PBEsol+DMFT at 600 K with a fixed double counting, paramagnetic predicts that orthorhombic Co3B [Pnma] (double counting: fixed, kelvin: 600) has an energy gap from paramagnetic DMFT of 0.0 eV, a ratio of the DMFT effective mass to the band mass of 1.9, a linear specific-heat coefficient γ (DMFT, per f.u.) of 40.7 mJ/(mol K²), a largest PM-state long-lived site magnetic moment along one axis calculated with DMFT of 0.5 μ_B and a maximum DMFT instantaneous local moment √⟨m_z²⟩ of 1.53 μ_B. In experiments on Co3B (Pnma), the band gap is 0 eV (a metal, no gap) and the Sommerfeld coefficient is 21.148 mJ/(mol K²).

PBEsol+DMFT at 600 K with a fixed double counting, paramagnetic gives Ti2CS MAX phase (double counting: fixed, kelvin: 600) an energy gap from paramagnetic DMFT of 0.0 eV, a ratio of the DMFT effective mass to the band mass of 1.2, a linear specific-heat coefficient γ (DMFT, per f.u.) of 2.6 mJ/(mol K²), a largest PM-state long-lived site magnetic moment along one axis calculated with DMFT of 0.1 μ_B and a maximum DMFT instantaneous local moment √⟨m_z²⟩ of 1.55 μ_B. Measurements on Ti2CS (MAX phase, P63/mmc) find a band gap of 0 eV (a metal, no gap) and a Sommerfeld coefficient of 3.8 mJ/(mol K²) (low-temperature heat capacity).